Simulation summary

wurtzite AlSb in P63mc by PET-OMAD-S (machine-learned potential) → unit cell volume 116.5 Å³, number of formula units Z 2
3C-SiC in F-43m by r2SCAN+rVV10 → unit cell volume (8 atoms) 82.40 Å³
ordered Ga0.5Al0.5Bi in P3m1, no. 156 by SevenNet-l3i5 (machine-learned potential) → cell volume V 133.8 Å³, number of atoms in the cell 4
BiSeCl in P21/m by rev-vdW-DF2 → volume of the unit cell (6 atoms) 179.2 Å³
ScHf3C4 in Pm-3m, no. 221 by GGA-PBEsol → volume of the conventional unit cell (Z = 1) 97.60 Å³
RuPdAl2 in P4/mmm, no. 123 by DFT-LDA → volume of the conventional unit cell (4 atoms) 52.58 Å³
defect zinc blende Si3P4 by r²SCAN → cell volume V 130.8 Å³, number of atoms in the cell 7
Föppl-structure LiO by GGA-PBEsol → cell volume (8 atoms) 63.97 Å³
SiGe9 in I-4m2, no. 119 by r2SCAN+rVV10 → cell volume 446.0 Å³, number of formula units Z 2
spinel Co3S4 by MACE-MPA-0 (machine-learned potential) → cell volume V (Z = 8) 800.2 Å³
K4ZnP2 in R-3m by r2SCAN+rVV10 → volume of the conventional unit cell (hexagonal axes) 703.1 Å³, number of atoms in the cell 21
InAlSbAs in Pmm2, no. 25 by MACE-MPA-0 (machine-learned potential) → unit cell volume 117.7 Å³, number of formula units Z 1